{"formula": "Ba₃SrSi₈", "sg": "P3̄m1, trigonal", "xc": "WC", "remark": "doubtful: it includes the strain energy of another functional's geometry", "ΔE_mix vs. P3̄m1 BaSi₂ and P3̄m1 SrSi₂ [meV/atom]": 2.944}